Computed values

| compound | symmetry | theory | result |
|---|---|---|---|
| Mg2Sb | P4/nmm | DFT-r2SCAN | DOS at the Fermi level (SOC included) 0.38 per eV per atom |
| Y2PtCu3 | Pmm2, orthorhombic | DFT-r2SCAN | DOS at the Fermi level (SOC included) 0.62 per eV per atom; E_coh with spin-orbit coupling 4.69 eV atom⁻¹ |
| Ca3Ru4Sn4 | I-43m, cubic | DFT-r2SCAN | DOS at the Fermi level (SOC included) 0.65 per eV per atom |
| CaMg2Sn2 | I4/mmm, tetragonal | DFT-r2SCAN | DOS at the Fermi level (SOC included) 0.30 per eV per atom |
| CaNiSn3 | Cmmm, orthorhombic | DFT-r2SCAN | DOS at the Fermi level (SOC included) 0.32 per eV per atom |
| BaPtCuZn | R3m, rhombohedral | DFT-r2SCAN | DOS at the Fermi level (SOC included) 0.44 per eV per atom |
| BaPdSn2Ge | I4mm, tetragonal | DFT-r2SCAN | DOS at the Fermi level (SOC included) 0.32 per eV per atom |
| NbRhTe2 | P21/c | r2SCAN+rVV10 | DOS at the Fermi level (SOC included) 0.33 per eV per atom |
| RbTl2IrBr8 | P2/m, monoclinic | r2SCAN+rVV10 | DOS at the Fermi level (SOC included) 0.40 per eV per atom |
| Mg3Sn5 | P4/mmm, tetragonal | DFT-r2SCAN | DOS at the Fermi level (SOC included) 0.45 per eV per atom |
| HfZr2Pd | P4/mmm, tetragonal | DFT-r2SCAN | DOS at the Fermi level (SOC included) 0.85 per eV per atom |
| Mn5Pd10In4Sb | R-3m, rhombohedral | DFT-r2SCAN | DOS at the Fermi level (SOC included) 0.40 per eV per atom |
| Hf4GaC2As | P-6m2, hexagonal | DFT-r2SCAN | DOS at the Fermi level (SOC included) 0.38 per eV per atom |
| AuSbSe | Cm | r2SCAN+rVV10 | DOS at the Fermi level (SOC included) 0.22 per eV per atom |
| Sr3Zn2Sn4 | C2/m, monoclinic | DFT-r2SCAN | DOS at the Fermi level (SOC included) 0.20 per eV per atom |
| Ti4WZn3 | P4/mmm, tetragonal | DFT-r2SCAN | DOS at the Fermi level (SOC included) 0.58 per eV per atom; E_coh with spin-orbit coupling 4.01 eV atom⁻¹ |